Calculated properties

- B2 RuV, Ge at the vanadium position, 1 in 16: r²SCAN+D3(BJ)-ATM (remark: doubtful) substitution energy -1.59 eV
- Fe3HfP2 (C2/m): DFT (r2SCAN) formation energy -0.64 eV/atom
- CoU (I213): DFT (r2SCAN) absorption of a small sphere in water (400 to 700 nm) 7.3 μm²/μm³, absorption of a small sphere in water (700 to 1350 nm) 2.4 μm²/μm³
- CaCTeO5 (Pbca): r²SCAN shifted to the HSE06 gap refractive index at 589 nm (along a) 1.85, refractive index at 589 nm (along b) 1.95, refractive index at 589 nm (along c) 1.91; vs measured: refractive index = 1.79 (mroseite, at 589 nm, least principal value), refractive index = 1.89 (mroseite, at 589 nm, greatest principal value)
- SnP2O6 (Pbca): r²SCAN+rVV10 electron mass within layers 0.86 m_e, electron density of states mass 0.85 m_e, effective density of conduction states at 300 K 2e+19 per cm³, distance to the next conduction band 0.12 eV, hole mass 5.1 m_e, hole mass within layers 3.8 m_e
- stannite-type ZnCu2GeTe4(112) slab, terminated by Cu2ZnGe over 2 Te: r²SCAN+rVV10 work function 4.46 eV
- ordered W0.5Mo0.5S2 (Amm2), Re at the W position, in the growth that favours it most: r²SCAN+rVV10 with HSE06 band edges formation energy with Fermi level at valence band top (charge +1) -0.08 eV, formation energy with Fermi level at valence band top (charge 0) 1.06 eV, formation energy with Fermi level at valence band top (charge -1) 2.57 eV
- SnInZr4C2 (P-6m2): DFT (r2SCAN) volume 18.2 Å³/atom
- ScNi4Ga (Cmmm): hybrid DFT (HSE06) lowest optical phonon at the zone centre (negative if imaginary) 79.12 cm⁻¹
- TlGdC2O6 (C2/c): DFT (r2SCAN) field gradient Vzz (Tl) -4.75 ×10²¹ V/m², field gradient's asymmetry (Tl) 0.84, field gradient Vzz (Gd) -10.0 ×10²¹ V/m², field gradient's asymmetry (Gd) 0.80, quadrupole coupling size (Gd) 307 MHz, highest NQR line (Gd) 169 MHz
- Hf2AuC (P63/mmc): DFT (r2SCAN) interband ε2 (0.5 eV) 34, interband ε2 (0.75 eV) 28, interband ε2 (1 eV) 33, interband ε2 (1.25 eV) 21, interband ε2 (1.5 eV) 20, interband ε2 (2 eV) 14
- ZrBaO3 (I4/mcm), Ni at the Zr position: r²SCAN with HSE06 band edges (remark: further charges may be stable) emission width at 300 K (electron capture at charge 0) 0.68 eV
- Bi4Ba3Li4 (Immm): r²SCAN+rVV10 (remark: metallic, and in good metals electrons carry most of the heat) bulk over shear modulus 1.32, longitudinal sound speed 3.14 km/s, transverse sound speed 1.93 km/s, mean sound speed 2.13 km/s, Debye temperature 204 K, minimum lattice thermal conductivity 0.40 W/(m K)
- Nb2AgPS10 (C2/c): r²SCAN+rVV10 electron mass (along b) 0.73 m_e, electron mass (along c) 1.2 m_e, electron mass (normal to the bc plane) 25 m_e
- Ti3SSe3Te2 (P3m1): DFT (r2SCAN) density of states within about 0.2 eV of the Fermi level 0.340 states/eV per atom
- CrP2O7 (P21): r²SCAN+U shifted to the HSE06 gap refractive index at long wavelengths 1.99, electronic permittivity 3.97, refractive index at 589 nm 2.78, birefringence at long wavelengths 0.290, birefringence at 589 nm 1.065, onset of direct absorption at 1 per μm 2.09 eV
- SnIn3 (I4/mmm): DFT (r2SCAN) states at Fermi level with spin-orbit coupling 0.45 per eV per atom
- Zn12Y (I4/mmm): DFT (r2SCAN) computed band gap 0.00 eV
- Lu3CuSb2Te2 (P-4m2): SOGGA (remark: doubtful) mean electron effective mass 1.02 m_e
- Zn3Ca2Si (R-3m): DFT (r2SCAN) lowest optical phonon at the zone centre (negative if imaginary) 100.9 cm⁻¹
- LaPtIn5 (P4/mmm): DFT (r2SCAN) permittivity at 633 nm (ε1) -9.4, permittivity at 633 nm (ε2) 26
- Pt3YSb (I4mm): DFT (r2SCAN) interband ε2 (0.5 eV) 26, interband ε2 (0.75 eV) 31, interband ε2 (1 eV) 22, interband ε2 (1.25 eV) 24, interband ε2 (1.5 eV) 32, interband ε2 (2 eV) 20
- B2NP (R3m): hybrid DFT (HSE06) (remark: doubtful: it includes the strain energy of another functional's geometry) formation energy -0.35 eV/atom
- ZnCaSbF(101) slab (P4/nmm), terminated by Sb over ZnF: DFT (r2SCAN) filled surface states above valence top 0.40 eV, tensile surface stress averaged over directions 0.3 N/m
- GaInMg3O6 (R3m), neutral vacancy on the O sublattice: DFT (r2SCAN) change of the net moment by a vacancy 0.00 μB
- ordered NiSb0.5As0.5 (Pmmn), spin-orbit: if heavy: the Boltzmann equation for a metal (on r²SCAN's electron-phonon coupling, with PBEsol's spin-orbit correction) phonon-limited resistivity at 300 K 14.33 μΩ cm, phonon-limited resistivity at 300 K along the best direction in r2SCAN, with any correction for spin-orbit coupling 13.50 μΩ cm, ratio of the highest to the lowest resistivity by direction in r2SCAN, with any correction for spin-orbit coupling 1.14, mean free path of electrons at 300 K in r2SCAN, with any correction for spin-orbit coupling 7.2 nm, Drude lifetime of the electrons at 300 K in r2SCAN, with any correction for spin-orbit coupling 9.2 fs, resistivity at 300 K of a square wire 8 nm wide in r2SCAN, with any correction for spin-orbit coupling 24.9 μΩ cm
- Ru4YB4 (P42/n): DFT (r2SCAN) formation energy -0.52 eV/atom
- MoMgTeO6 (P21212), Al at the Mg position, in the growth that favours it most: r²SCAN+rVV10 with HSE06 band edges (remark: further charges may be stable) formation energy with Fermi level in mid gap 0.25 eV
- Al2Ga4Sb5As (C222): hybrid DFT (HSE06) computed band gap 0.00 eV
- ZnAuLa2 (Fm-3m): DFT (r2SCAN) wavelength (dip in reflectance) 690 nm, reflectance (dip in reflectance) 56 %
- Ir4Cu3O12 (Im-3): DFT (r2SCAN) density 9.55 g/cm³
- RhMn2Ge (P4/mmm): HSE03 computed band gap 0.00 eV